compound, space group, observed, theory, result
Mg3Rb4Br10, I4/mmm, -, r²SCAN+rVV10, E_hull 14 meV/atom; cohesive energy 3.24 eV atom⁻¹; mass density 3.81 g/cm³
LiRb2CsBr4, Cmcm, -, r²SCAN+rVV10, E_hull 34 meV/atom; cohesive energy 3.16 eV atom⁻¹; mass density 3.44 g/cm³
V2PaInO8, I-4, -, r²SCAN, E_hull 66 meV/atom; cohesive energy 6.17 eV atom⁻¹; mass density 6.91 g/cm³; formation energy per atom including spin-orbit coupling -2.771 eV atom⁻¹
K12O3SI4, Im-3m, -, r²SCAN+rVV10, E_hull 36 meV/atom; cohesive energy 2.83 eV atom⁻¹; mass density 2.76 g/cm³; formation energy per atom including spin-orbit coupling -1.403 eV atom⁻¹
boron(III) fluoride, P21/c, "BF3 (phase not stated): density = 1.87 g/cm³ (143 K, solid, relative density)", r²SCAN+rVV10, E_hull 0.0 meV/atom; cohesive energy 5.26 eV atom⁻¹; mass density 2.25 g/cm³
TaCu3Te2Se2, Cmm2, -, r²SCAN+rVV10, E_hull 2 meV/atom; cohesive energy 4.32 eV atom⁻¹; mass density 6.81 g/cm³; formation energy per atom including spin-orbit coupling -0.426 eV atom⁻¹
PbNaSI, R3m, -, r²SCAN+rVV10, E_hull 48 meV/atom; cohesive energy 3.22 eV atom⁻¹; mass density 5.53 g/cm³; formation energy per atom including spin-orbit coupling -0.959 eV atom⁻¹
K2NaH2IO6·4H2O, P-1, -, r²SCAN+rVV10, E_hull 0.0 meV/atom; cohesive energy 3.53 eV atom⁻¹; mass density 2.76 g/cm³; formation energy per atom including spin-orbit coupling -1.185 eV atom⁻¹
K2MnSO4F3, Pbcn, "density = 2.87 g/cm³ (single crystal, X-ray density)", r²SCAN+U, E_hull 0.0 meV/atom; mass density 2.88 g/cm³
NiSn3P4O16, Pm, -, r²SCAN+U, E_hull 113 meV/atom; mass density 4.38 g/cm³; formation energy per atom including spin-orbit coupling -2.094 eV atom⁻¹
C13H13N3O4, P21, -, r²SCAN+rVV10, E_hull 274 meV/atom; cohesive energy 4.95 eV atom⁻¹; mass density 1.54 g/cm³
TaTe2Br6, P-1, -, r²SCAN+rVV10, E_hull 11 meV/atom; cohesive energy 3.22 eV atom⁻¹; mass density 5.19 g/cm³; formation energy per atom including spin-orbit coupling -0.750 eV atom⁻¹
LiPbYCl6, P-31c, -, r²SCAN+rVV10, E_hull 24 meV/atom; cohesive energy 4.02 eV atom⁻¹; mass density 3.60 g/cm³; formation energy per atom including spin-orbit coupling -2.102 eV atom⁻¹
PbCu2Se2O6Br2, Cmcm, -, r²SCAN+U, E_hull 0.0 meV/atom; mass density 5.35 g/cm³; formation energy per atom including spin-orbit coupling -0.900 eV atom⁻¹
Li2BaBe4O6, P4/ncc, -, r²SCAN, E_hull 0.0 meV/atom; cohesive energy 5.63 eV atom⁻¹; mass density 4.02 g/cm³
C13H19NO, Cc, -, r²SCAN+rVV10, E_hull 133 meV/atom; cohesive energy 4.62 eV atom⁻¹; mass density 1.24 g/cm³